formula  space group  functional  result
Nb2MoSn  P42/mmc  r2SCAN meta-GGA  solar absorption efficiency of a flat surface 39 %; Q_LSP (−ε′/ε″) at 633 nm 0.00; 633 nm reflectivity 56 %; visible light transmittance of a film 10 nm thick 16 %; variation of reflectance R with polarisation at 633 nm 1 points; avg. imaginary dielectric constant from band-to-band transitions (800–2500 nm) 52.5
maslovite (BiPtTe)  -  r2SCAN+rVV10  solar absorption efficiency of a flat surface 45 %
LiTlSb2  No. 123  r2SCAN+rVV10  solar absorption efficiency of a flat surface 30 %; Q_LSP (−ε′/ε″) at 300 nm 1.11
Nb2AlC MAX phase  No. 194  r2SCAN meta-GGA  solar absorption efficiency of a flat surface 48 %; Q_LSP (−ε′/ε″) at 633 nm 0.00; 633 nm reflectivity 49 %; visible light transmittance of a film 10 nm thick 31 %; variation of reflectance R with polarisation at 633 nm 3 points; second-highest principal plasma energy divided by the highest 1